Simulation summary

Na6Cu9(PO4)8 (space group P-1); r2SCAN+U; Curie Weiss temperature: -26 K
RhPdGa2 (space group P4/mmm); DFT (r2SCAN); width of hyperbolic range: 0.00 eV; mean interband ε2 from 800 to 2500 nm: 18
BaAlH5 (space group Pna21); DFT (r2SCAN); field gradient Vzz (Ba): -2.81 ×10²¹ V/m²; field gradient's asymmetry (Ba): 0.67; quadrupole coupling size (Ba): 16.0 MHz; highest NQR line (Ba): 8.60 MHz; field gradient Vzz (Al): -1.62 ×10²¹ V/m²; field gradient's asymmetry (Al): 0.24
NbWSi2C4(11-20) (space group P3m1), 4.7 Å slab; hybrid DFT (HSE06); calculated band gap: 0.00 eV
CaZnGa (space group P63/mmc); DFT (r2SCAN); formation energy: -0.47 eV/atom
Sr3LaTi2O8 (space group P1); r2SCAN+U; energy above hull: 1 meV/atom; density: 5.36 g/cm³
LaMg3P3 (space group R-3); hybrid DFT (HSE06); calculated least direct gap: 2.27 eV; calculated band gap with spin-orbit coupling: 1.81 eV
MgCrIr2 (space group P4/mmm); DFT (r2SCAN); permittivity at 633 nm (ε1): -2.8; permittivity at 633 nm (ε2): 34
Zn2AgF5 (space group Cmcm); DFT (r2SCAN) (remark: doubtful); hole mass (harmonic mean over directions): 4.177 m_e
Ga4NP2As (space group R3m), under an applied pressure of 6 GPa; CHGNet 0.3.0 (machine-learned potential); lowest optical phonon at the zone centre (negative if imaginary): 26.34 cm⁻¹
Y2GaTe(101) (space group Cmcm), Y2GaTe-terminated, with Y2GaTe beneath; r2SCAN+rVV10; surface energy: 0.95 J/m2
SrMg2Pd (space group Cmcm); DFT (r2SCAN); rms displacement at 298 K (Pd, a): 0.107 Å; rms displacement at 298 K (Pd, b): 0.123 Å; rms displacement at 298 K (Pd, c): 0.114 Å
K2Li(NH2)3 (space group P42/m); hybrid DFT (HSE06); calculated band gap: 3.62 eV
KHf4Se8 (space group R-3m); DFT (r2SCAN); net magnetic moment: 0.00 μB/atom
CaNi7O12 (space group Im-3); r2SCAN+U (remark: has imaginary modes; may be too low, without LO-TO splitting); highest phonon frequency: 660 cm-1
MgZn4Se5 (space group I-4), temperature: 600, bands: hse06, carriers: electrons, doping: 19; phonons at Γ and the response to a field (r2SCAN+rVV10); static permittivity, as AMSET was given it: 8.7; polar phonon's effective energy: 33 meV
Ag2B2Se3S (space group C2), conduction electrons; r2SCAN + spin-orbit coupling; Seebeck coefficient at 900 K (doping 1e+18 per cm³): -521 μV/K; Seebeck coefficient at 900 K (doping 1e+19 per cm³): -328 μV/K; Seebeck coefficient at 900 K (doping 1e+20 per cm³): -173 μV/K; Seebeck coefficient at 900 K (doping 1e+21 per cm³): -112 μV/K
Sc4RhBi (space group P21/m); DFT (r2SCAN); states at Fermi level with spin-orbit coupling: 0.67 per eV per atom
CsAs3O8 (space group C2/c); DFT (r2SCAN); electron Frohlich coupling: 2.78; electron polaron binding: 138 meV; electron polaron mass: 0.88 m_e; hole Frohlich coupling: 6.94; mean longitudinal polar phonon: 48 meV
ThPS(100) (space group P4/nmm), terminated by half a layer of ThPS, with ThPS beneath; DFT (r2SCAN); work function: 3.23 eV
crystalline HfTl gate on a-Al2O3, with 2 O/nm² at the interface; DFT (r2SCAN) (remark: a learned potential made the glass; this method failed its lab check); effective work function: 3.868 eV
ScAgSnS3 (space group Cmc21); hybrid DFT (HSE06); calculated band gap: 1.99 eV
YPdBC (space group P4/nmm); DFT (r2SCAN); plasma frequency: 4.01 eV; rms Fermi velocity: 6.73 ×10⁵ m/s; resistivity times mean free path: 21.3 ×10⁻¹⁶ Ω m²; lowest plasma frequency: 3.96 eV; highest plasma frequency: 4.10 eV; resistivity times mean free path along best axis: 19.6 ×10⁻¹⁶ Ω m²
vanadium(II) phosphate (space group P21/c); r2SCAN+U; distance to the next valence band of its spin: 0.00 eV